DFT results

| formula | space group | system | method | remark | result |
|---|---|---|---|---|---|
| LaY₃Sb₂Se₂ | No. 6 | - | r2SCAN | - | average volume per atom 28 Å^3/atom |
| RhUS₃ | No. 62 | - | HSE06 | - | calculated band gap E_g 0.3 eV |
| dilithium oxide | No. 136 | at 300 K | r2SCAN | - | median mean free path of heat-carrying phonons 13 nm; thermal-conductivity-weighted median phonon group velocity 5.4 km/s; thermal-conductivity-weighted median phonon lifetime 2.3 ps |
| Ti2NbRh2Al5 | P4/mbm | - | r2SCAN | metallic, and in good metals electrons carry most of the heat | Pugh ratio (K/G) 1.72; longitudinal sound velocity 7.05 km/s; shear wave velocity 4.03 km/s; Debye sound velocity v_D 4.48 km/s; θ_Debye 533 K; minimum lattice thermal conductivity 1.3 W/m·K |
| Ba₄CuN₃ | No. 12 | - | r2SCAN | - | largest site-resolved magnetic moment 0.24 μ_B; μ_0M_s 0.00 T; modulus of the electron spin polarization P(E_F) 0.00 %; E(lowest non-FM order) − E(FM) -28 meV per magnetic atom |
| RuAl (110)/WSi₂ (001) stack | - | - | r2SCAN+rVV10 | - | equilibrium interface separation d_eq 1.98 angstrom |
| NbS₂Br₂ | No. 12 | at 300 K | r2SCAN+rVV10 | - | median mean free path of heat-carrying phonons 46 nm; thermal-conductivity-weighted median phonon group velocity 2.4 km/s; thermal-conductivity-weighted median phonon lifetime 17 ps |
| Am₂TiVO₆ | No. 12 | - | HSE06 | - | calculated band gap E_g 0.1 eV |